Calculated properties

When Ti6Rh5Zn (C2/m) is calculated with r2SCAN, the distance between the nearest titanium and rhodium atoms is 2.55 angstrom, the first-neighbor distance r(Ti–Ti) is 2.61 angstrom and the distance between the nearest titanium and zinc atoms is 2.70 angstrom.
When Mg₃Ni₄In (P4/mmm) is calculated with r2SCAN, the distance between the nearest magnesium and nickel atoms is 2.62 angstrom and the distance between the nearest nickel and indium atoms is 2.64 angstrom.
When K2UPuS4 (P2/m) is calculated with r²SCAN+rVV10, the distance between the nearest uranium and sulfur atoms is 2.80 angstrom, the distance between the nearest plutonium and sulfur atoms is 2.83 angstrom and the distance between the nearest potassium and sulfur atoms is 3.18 angstrom.
We ran r2SCAN on Ag2Au7 (P-62m) and found that its distance between the nearest silver and gold atoms is 2.77 angstrom and its first-neighbor distance r(Au–Au) is 2.85 angstrom.
When LiEuPSe₄ (Ama2) is calculated with r²SCAN+rVV10, the distance between the nearest phosphorus and selenium atoms is 2.21 angstrom, the distance between the nearest lithium and selenium atoms is 2.52 angstrom and the distance between the nearest europium and selenium atoms is 3.00 angstrom.
When Cs₂CeTm₂S₆ (C2/m) is calculated with r²SCAN+rVV10, the distance between the nearest thulium and sulfur atoms is 2.71 angstrom, the distance between the nearest cerium and sulfur atoms is 2.73 angstrom and the distance between the nearest cesium and sulfur atoms is 3.47 angstrom.
When Ca₃Ag₅Ga₆ (Immm) is calculated with r2SCAN, the distance between the nearest silver and gallium atoms is 2.65 angstrom, the distance between the nearest calcium and silver atoms is 3.13 angstrom and the distance between the nearest calcium and gallium atoms is 3.16 angstrom.
We ran r2SCAN on Y₂Au₈Ga (Immm) and found that its distance between the nearest gold and gallium atoms is 2.51 angstrom, its first-neighbor distance r(Au–Au) is 2.77 angstrom and its distance between the nearest yttrium and gold atoms is 2.95 angstrom.
We ran r²SCAN+U on Rb2CaNiF6 (Fm-3m) and found that its distance between the nearest nickel and fluorine atoms is 2.02 angstrom, its distance between the nearest calcium and fluorine atoms is 2.23 angstrom and its distance between the nearest rubidium and fluorine atoms is 3.01 angstrom.
We ran r²SCAN+rVV10 on TaSiTe (P4/nmm) and found that its first-neighbor distance r(Si–Si) is 2.49 angstrom, its distance between the nearest tantalum and silicon atoms is 2.63 angstrom and its distance between the nearest tantalum and tellurium atoms is 2.88 angstrom.
We ran r2SCAN on Cs7Au4F (C2/m) and found that its distance between the nearest cesium and fluorine atoms is 2.78 angstrom and its distance between the nearest cesium and gold atoms is 3.61 angstrom.
When BaCuNiF₇ (C2) is calculated with r²SCAN+U, the distance between the nearest copper and fluorine atoms is 1.84 angstrom, the distance between the nearest nickel and fluorine atoms is 1.92 angstrom and the distance between the nearest barium and fluorine atoms is 2.62 angstrom.
When TlCuTc2O8 (C2/m) is calculated with r2SCAN, the distance between the nearest technetium and oxygen atoms is 1.72 angstrom, the distance between the nearest copper and oxygen atoms is 1.96 angstrom and the distance between the nearest thallium and oxygen atoms is 2.86 angstrom.
When Pb5HfTi4O15 (Cm) is calculated with r2SCAN, the distance between the nearest titanium and oxygen atoms is 1.74 angstrom, the distance between the nearest hafnium and oxygen atoms is 1.93 angstrom and the distance between the nearest lead and oxygen atoms is 2.46 angstrom.
We ran r2SCAN on LiAu₄Al (C2/m) and found that its distance between the nearest gold and aluminum atoms is 2.63 angstrom and its distance between the nearest lithium and gold atoms is 2.65 angstrom.
We ran r2SCAN on V₂NiPd₈ (C2/m) and found that its distance between the nearest nickel and palladium atoms is 2.65 angstrom and its distance between the nearest vanadium and palladium atoms is 2.65 angstrom.